First-principles data

| Compound | Symmetry | Case | Theory | Remark | Result |
|---|---|---|---|---|---|
| LaAg3 | Cmcm | - | r2SCAN | - | electrons per atom (filled shells, La 5d) 2.3; band centre from the Fermi level (filled shells, La 5d) -2.27 eV; electrons per atom (filled shells, La 4f) 0.2; band centre from the Fermi level (filled shells, La 4f) -2.06 eV; electrons per atom (filled shells, Ag 4d) 9.8; band centre from the Fermi level (filled shells, Ag 4d) -5.07 eV |
| BaZnOS | Cmcm | - | r2SCAN with the gap of HSE06, with independent particles | - | film's extinction coefficient k at 532 nm 0.00; film's refractive index n at 532 nm 2.22 |
| BaAl2Ti2O8 | P-3 | - | r2SCAN | - | electronic permittivity 2.90; ionic permittivity 4.75; refractive index 1.70; birefringence 0.004; reflectance below the gap 0.068; electronic polarisability 19.7 Å³ per formula unit |
| GdSb2 | P4/nmm | - | PET-OMat-S (machine-learned potential) | - | highest zone-centre vibration of the computed cell 128.6 cm⁻¹ |
| Sr2(CN2)F2 | P-3m1 | mobile electrons | r2SCAN + SOC | - | Seebeck coefficient at 900 K (doping 1e+18 per cm³) -579 μV/K; Seebeck coefficient at 900 K (doping 1e+19 per cm³) -381 μV/K; Seebeck coefficient at 900 K (doping 1e+20 per cm³) -194 μV/K; Seebeck coefficient at 900 K (doping 1e+21 per cm³) -57 μV/K |
| stannite Cu2ZnSiTe4 | - | - | r2SCAN | - | electronic permittivity by r2SCAN 11.22 |
| BiTeI on CdPSe3 | - | - | r2SCAN+rVV10 | - | binding energy 11.2 meV/Å²; spacing 3.63 Å; interface dipole 0.0187 eV |
| Cs2Ti(IO3)6 | R-3 | at 300 kelvin | r2SCAN | - | lattice thermal conductivity (a) 0.96 W/(m K); lattice thermal conductivity (b) 0.96 W/(m K); lattice thermal conductivity (c) 1.1 W/(m K) |
| CsPO2F2 | Pnma | - | r2SCAN | - | mean electron mass 0.53 electron masses |
| TlCu3Te3 | R-3 | - | r2SCAN+rVV10 | - | colour CIELAB (L*) 53; colour CIELAB (a*) 8; colour CIELAB (b*) -13; colour CIELAB (C*) 16 |
| Ba3Sb4O | P2_1/c | - | r2SCAN+rVV10 | - | elastic constant (C44) 14.3 GPa; elastic constant (C55) 17.2 GPa; elastic constant (C66) 14.7 GPa; elastic constant (C15) 1.1 GPa; elastic constant (C25) -0.6 GPa; elastic constant (C35) 1.5 GPa |
| BiS2 | C2/m | at 300 kelvin | r2SCAN+rVV10 | - | median free path (heat carriers) 17 nm; median speed (heat carriers) 1.5 km/s; median lifetime (heat carriers) 12 ps |
| hexagonal Ge2Sb2Te5 | P-3m1 | - | HSE06 + SOC | - | undoped conductivity over relaxation time (300 K) 0.0054 ×10¹⁸ per Ω m s; undoped conductivity over relaxation time (600 K) 0.22 ×10¹⁸ per Ω m s; undoped conductivity over relaxation time (900 K) 1.2 ×10¹⁸ per Ω m s |
| Cu3Ni3Li2 | R-3m | 1/1 superlattice | RPA@PBEsol | doubtful: it includes the strain energy of another functional's geometry | energy of formation 0.0 eV per atom |
| Ir2RhZn | Pmm2 | - | PET-OMat-S (machine-learned potential) | - | bulk modulus 234 GPa |
| Cs2SeBr2Cl4 | I4/mmm | - | r2SCAN+rVV10 | - | mean Bader charge (Cs) 0.87 e; mean Bader charge (Se) 1.14 e; mean Bader charge (Br) -0.41 e; mean Bader charge (Cl) -0.51 e |
| GdTaSi | P4/nmm | - | r2SCAN | - | states at the Fermi level 0.25 per eV per atom |
| AuGaS2 | R-3m | - | r2SCAN | - | bulk modulus 82 GPa |
| Ba2Zn2Ga2Cr7Sn2O22 | P-3m1 | - | r2SCAN+U | - | states at the Fermi level per eV per atom of its element (Sn 5p) 0.013; states at the Fermi level per eV per atom of its element (O 2p) 0.16 |
| La2CdRhO6 | P21/c | - | r2SCAN | - | electrons per atom (filled shells, Rh 4d) 6.9; band centre from the valence band top (filled shells, Rh 4d) -3.31 eV; electrons per atom (filled shells, O 2p) 4.9; band centre from the valence band top (filled shells, O 2p) -3.12 eV |
| KCuO2(010)/LiZnP(110) junction | - | - | r2SCAN+rVV10 | - | work of separation 0.804 J/m²; shortest distance across 1.82 Å; interface dipole -2.51 eV |
| Y2MgSnC | P4/mmm | - | r2SCAN | - | field gradient Vzz (Y) -22.0 ×10²¹ V/m²; field gradient's asymmetry (Y) 0.06; field gradient Vzz (Mg) -4.69 ×10²¹ V/m²; field gradient's asymmetry (Mg) 0.00; quadrupole coupling size (Mg) 22.6 MHz; highest NQR line (Mg) 6.78 MHz |
| Sc2Zn2Ga | C2/m | - | r2SCAN | - | net moment 0.0 μB per atom |
| ScRh2In | P4/mmm | - | r2SCAN | - | energy of formation -0.9 eV per atom |
| CaFe4O6 | Cmcm | - | r2SCAN | - | Curie Weiss temperature -340 K |
| triclinic CaGe2O5 | - | - | r2SCAN+rVV10 | - | bulk modulus 143 GPa |
| interface between Sb(0001) and CoSi2(111) (fluorite type) | - | - | r2SCAN+rVV10 | - | work of separation 0.92 J/m²; work of adhesion (at most twice the metal's surface energy) 0.60 J/m²; contact angle 0 degrees; spacing 2.21 Å |
| Pd(BF4)F | P4/n | - | r2SCAN and HSE06 | - | static permittivity 4 |
| In2AuSn2 | P3m1 | - | HSE06 | - | energy of formation 0.0 eV per atom |
| RbNaZn2F6 | P4/mmm | - | HSE06 | - | theoretical least direct gap 7.73 eV; theoretical band gap with spin-orbit coupling 6.09 eV |
| Cd2MgS2Te | Imm2 | - | r2SCAN | - | mean electron mass 0.18 electron masses |
| NbSe2 | P6_3/mmc | - | GFN1-xTB (tight binding) | doubtful: the cell's symmetry or starting geometry may have kept it from a lower structure | density of states within about 0.4 eV of the Fermi level 1.003 states/eV per atom |